* rock-salt erbium monoantimonide: PBEsol unit cell volume (Z = 4) 230.4 Å³
* tetragonal uranium disilicide: r2SCAN volume of the unit cell (Z = 4) 224.5 Å³, volume per atom 18.71 Å³
* TaMn<sub>2</sub>Al (Fm-3m, no. 225): PBEsol cell volume 207.9 Å³, number of atoms in the cell 16
* germanium carbide (P4<sub>2</sub>/mnm, no. 136): r2SCAN+D3(BJ) unit cell volume (8 atoms) 99.10 Å³
* CaZnAs (C2/m, no. 12): N12 unit-cell volume 261.6 Å³, number of atoms in the cell 12, volume per atom 21.80 Å³
* Sb<sub>3</sub>O<sub>2</sub>S<sub>3</sub> (I4/mmm, no. 139): r2SCAN+rVV10 volume of the conventional unit cell (32 atoms) 605.1 Å³
* NaAgHgSiSeTe3 (P1): PBEsol cell volume V (8 atoms) 233.9 Å³
* monoclinic germanium oxide: r2SCAN unit-cell volume 165.2 Å³, number of formula units Z 6
* TaPb<sub>2</sub>SiGe<sub>4</sub> (P-42m, no. 111): r2SCAN conventional cell volume 217.2 Å³, number of atoms in the cell 8
* TaNbV2O10 (Amm2): HISS unit cell volume (28 atoms) 423.9 Å³
* PbSi5C4Ge2 (R3): LDA conventional cell volume (hexagonal axes, Z = 3) 520.0 Å³
* MgV<sub>4</sub>Co<sub>5</sub> (P4/mmm, no. 123): r2SCAN volume of the unit cell 123.8 Å³, number of formula units Z 1